{"formula": "BaFe2Se4", "sg": "No. 87", "xc": "DFT-HSE06", "volume of the conventional unit cell [Å³]": 381.4, "number of atoms in the cell": 14}
{"formula": "GaAl2N2Sb", "sg": "No. 4", "xc": "PET-OMAD-S (machine-learned potential)", "unit cell volume (Z = 2) [Å³]": 178.4}
{"formula": "NaCuMgF6", "sg": "No. 149", "xc": "DFT-r2SCAN", "cell volume V [Å³]": 109.9, "number of atoms in the cell": 9, "volume per atom [Å³]": 12.21}
{"formula": "Mo3Ag", "sg": "No. 10", "xc": "DFT-PBEsol", "unit cell volume (Z = 1) [Å³]": 62.60}
{"formula": "Zr4Co4BiSb3", "sg": "No. 215", "xc": "DFT-PBEsol", "volume of the unit cell (12 atoms) [Å³]": 222.1}
{"formula": "Sn4Si3C", "sg": "No. 6", "xc": "revTPSS", "unit cell volume (Z = 1) [Å³]": 171.7, "volume per atom [Å³]": 21.46}
{"formula": "Ni6BSn2", "sg": "No. 189", "xc": "DFT (LDA)", "volume of the unit cell (9 atoms) [Å³]": 106.4}
{"formula": "B2Al5As5Sb2", "sg": "No. 160", "xc": "DFT (LDA)", "unit cell volume (hexagonal axes, 42 atoms) [Å³]": 889.5, "volume per atom [Å³]": 21.18}
{"formula": "TiZnBi", "sg": "No. 139", "xc": "r²SCAN-L", "unit-cell volume [Å³]": 247.8, "number of atoms in the cell": 12}
{"formula": "GaGeSe", "sg": "No. 166", "xc": "r²SCAN+D4", "unit cell volume (hexagonal axes, Z = 6) [Å³]": 435.1}
{"formula": "Ga2NAs", "sg": "P-4m2", "xc": "SevenNet-l3i5+D3(BJ) (machine-learned potential)", "remark": "doubtful: it relaxed to a cell whose proportions differ from the given one's by over 8%", "unit cell volume (4 atoms) [Å³]": 64.53}
{"formula": "Cd3Zn5S6Se2", "sg": "P3m1", "xc": "DFT-HSE06", "unit cell volume [Å³]": 364.5, "number of formula units Z": 1}
{"formula": "Zr3FeRu2", "sg": "P4/mmm", "xc": "DFT-r2SCAN", "cell volume [Å³]": 101.8, "number of atoms in the cell": 6}
{"formula": "graphite monofluoride (CF)", "xc": "r²SCAN+rVV10", "unit cell volume (Z = 2) [Å³]": 32.20}
{"formula": "InSiO3", "sg": "No. 162", "xc": "DFT-HSE06", "cell volume V [Å³]": 135.1, "number of atoms in the cell": 10}
{"formula": "CeRh3", "sg": "No. 221", "xc": "DFT-PBEsol", "unit-cell volume [Å³]": 63.96, "number of atoms in the cell": 4}
{"formula": "RuCo2PdSi8", "sg": "No. 47", "xc": "DFT-r2SCAN", "unit-cell volume (12 atoms) [Å³]": 165.5}
{"formula": "PdAu2Zn", "sg": "No. 119", "xc": "BEEF-vdW", "cell volume (8 atoms) [Å³]": 135.0}
{"formula": "Sb2S2Te", "sg": "No. 166", "xc": "r²SCAN+D3(BJ)", "volume of the unit cell (hexagonal axes, Z = 3) [Å³]": 401.5, "volume per atom [Å³]": 26.77}
{"formula": "ScZn12", "sg": "No. 139", "xc": "DFT-r2SCAN", "volume of the conventional unit cell [Å³]": 381.7, "number of atoms in the cell": 26, "volume per atom [Å³]": 14.68}
{"formula": "stannite Cu2HgSnTe4", "xc": "DFT-r2SCAN", "cell volume [Å³]": 484.3, "number of formula units Z": 2}
{"formula": "rhombohedral perovskite cesium germanium chloride", "xc": "r²SCAN+rVV10", "volume of the conventional unit cell (hexagonal axes) [Å³]": 461.7, "number of formula units Z": 3}
{"formula": "YCo", "sg": "No. 62", "xc": "DFT-r2SCAN", "cell volume [Å³]": 168.0, "number of atoms in the cell": 8, "volume per atom [Å³]": 21.00}
{"formula": "Sr2C3", "sg": "C2/m", "xc": "r²SCAN+rVV10", "volume of the conventional unit cell [Å³]": 170.6, "number of atoms in the cell": 10, "volume per atom [Å³]": 17.06}